## CaMg<sub>2</sub>Bi<sub>2</sub> (P-3m1, no. 164)
PET-OMAD-S (machine-learned potential) results
single-crystal elastic constant C44: 25.98 GPa
Voigt-Reuss-Hill Poisson ratio ν<sub>VRH</sub>: 0.225
aggregate compressional wave velocity V<sub>P</sub>: 3.431 km/s
polycrystalline transverse sound velocity: 2.044 km/s
Debye temperature (elastic): 218.1 K

## SrCO<sub>3</sub> (Ama2, no. 40)
r2SCAN meta-GGA results
calculated density: 3.49 g cm⁻³
decomposition energy ΔE<sub>d</sub> (compound minus competing phases): 77 meV/atom
experimental value: SrCO3 (strontianite, Pnma): density 3.75 g/cm³ (given as specific gravity)

## TlCoCl3 (P63/mmc), double counting: following, kelvin: 600
PBEsol+DMFT at 600 K results
proportion of states on the magnetic ions at that gap's poorer edge: 89 %

## Mn(SeO<sub>3</sub>)<sub>2</sub> (P2<sub>1</sub>/c, no. 14)
a test of r²SCAN+rVV10's magnetic order (no splitting calculated) results
mean AM spin splitting at the HSE06 level: 0.000 eV

## PtBr<sub>2</sub>F<sub>2</sub> (Cmmm, no. 65)
r²SCAN+rVV10 results
calculated density: 6.96 g cm⁻³
decomposition energy ΔE<sub>d</sub> (compound minus competing phases): -59 meV/atom
cohesion energy: 3.12 eV/atom

## BeB<sub>2</sub>C (R-3m, no. 166)
r2SCAN meta-GGA results
magnetic moment: 0.0 μB per atom

## Ca contact to InP(110) with 3 monolayers of interfacial MgSe
LDA results
electron barrier Φ<sub>e</sub>: 0.199 eV
work of separation: 1.19 J/m^2

## Ba<sub>2</sub>ZrSnO<sub>6</sub> (Fm-3m, no. 225)
DFT-LDA results
volume: 14 A^3/atom